According to HSE06, C5H9CuNO5 in P-1 has a calculated minimum direct band gap of 3.72 eV.

According to HSE06+SOC, Al0.875Ga0.125P/Al0.4375Ga0.5625P on Al0.875Ga0.125P(001) has a conduction band offset ΔE_c (positive if lower in Al0.875Ga0.125P) of 0.238 eV, a valence band offset ΔE_v (positive if lower in Al0.4375Ga0.5625P) of -0.273 eV, a calculated band gap E_g of Al0.875Ga0.125P of 2.245 eV and a calculated band gap E_g of Al0.4375Ga0.5625P of 2.210 eV.

At the r²SCAN level, Pt5NiFe4 in No. 123 shows a magnetic moment on the nickel atom of 0.97 μ_B.

At the r2SCAN+SOC level, MgCaGe in No. 189 (remark: The undoped crystal's own electrons and holes change the coefficient by 10 μV/K or more up to 10¹⁸ per cm³ at 300 K, up to 10¹⁹ at 600 K and up to 10²⁰ at 900 K, and the second set's often at heavier doping and lower temperature too. Those values, of which some even have their sign reversed, hang on the gap, and on giving electrons and holes the same relaxation time. r2SCAN usually makes a gap too narrow. HSE06 gives these bands a gap of 0.24 eV) shows an undoped thermopower at 300 K with ∇T along a of -111 μV/K, an undoped thermopower at 600 K with ∇T along a of -48 μV/K, an undoped thermopower at 900 K with ∇T along a of -58 μV/K, a Seebeck coefficient along c at zero doping and T = 300 K of -8 μV/K, a Seebeck coefficient along c at zero doping and T = 600 K of -59 μV/K and a Seebeck coefficient along c at zero doping and T = 900 K of -86 μV/K.

According to r²SCAN, TaLi3O4 in No. 31 has a maximum TSM electromechanical coupling k² of 33.4 %, a highest transverse thin-film piezoelectric coefficient e_31,f of 1.34 C/m2 and a (e_31,f²/ε)_max of 20.6 GPa.

According to r2SCAN+SOC, p-type carriers in NbCuS3 in No. 62 (remark: The undoped crystal's own electrons and holes change the coefficient by 10 μV/K or more up to 10¹⁹ per cm³ at 600 K and up to 10²⁰ at 900 K, and the second set's often at heavier doping and lower temperature too. Those values hang on the gap, and on giving electrons and holes the same relaxation time. r2SCAN usually makes a gap too narrow) has a S (300 K, doping 1e+18 cm⁻³) of 597 μV/K, a S (300 K, doping 1e+19 cm⁻³) of 399 μV/K, a S (300 K, doping 1e+20 cm⁻³) of 209 μV/K and a S (300 K, doping 1e+21 cm⁻³) of 69 μV/K.

According to r2SCAN+SOC, Cd2CaSr in No. 225 has a formation energy per atom of -0.3 eV/atom.

At the r²SCAN level, Zn12CoMg in No. 12 shows an imaginary part of the dielectric constant due to interband transitions at 0.5 eV of 68, an imaginary part of the dielectric constant due to interband transitions at 0.75 eV of 44, an imaginary part of the dielectric constant due to interband transitions at 1 eV of 48, an imaginary part of the dielectric constant due to interband transitions at 1.25 eV of 40, an imaginary part of the dielectric constant due to interband transitions at 1.5 eV of 39 and an imaginary part of the dielectric constant due to interband transitions at 2 eV of 40.

According to SCAN, AuBa2P in No. 225 has an electron effective mass m* of 0.17 m_e.

According to r2SCAN+rVV10, Mo3Cr3Ge2 in No. 155 has a near-Fermi-level density of states (DOS, window half-width ≈ 0.2 eV) of 0.636 states/eV per atom.

According to r2SCAN+rVV10 with HSE06 band edges, a S vacancy (V_S) in orthorhombic SiS2 (remark: further charges may be stable) has an emission bandwidth at 300 K for hole capture by a center of charge -1 of 0.49 eV.

According to r2SCAN+SOC, Al2Cu5Au in No. 139 has a formation energy per atom of -0.2 eV/atom.

At the HSEsol level, FeNb5 in No. 123 shows an incompressibility of 175 GPa.

According to HSE06, an O vacancy complexed with an As-for-Si substitution (V_O–As_Si) in α-quartz SiO2 in No. 154 (remark: the host may rearrange around As_Si–v_O(+2); As_Si–v_O(+2) may not be converged) has an E_bind (isolated defects minus complex) for (As_Si-V_O)^{2+} from As_Si^{+} + V_O^{+} of 1.59 eV.

According to r²SCAN, SrGe2O5 in No. 15 has a ⟨V_Bader⟩(Sr) of 15.6 Å³, a ⟨V_Bader⟩(Ge) of 7.0 Å³ and a ⟨V_Bader⟩(O) of 13.3 Å³.

At the r²SCAN level, NaBa4CuO10C2 in No. 121 shows a high-frequency dielectric constant of 3.50, an ionic dielectric constant ε_ion of 9.00, an optical refractive index of 1.87, a birefringence δ of 0.068, a normal-incidence reflectance below the band gap of 0.092 and an α_e of 28.4 Å³ per formula unit.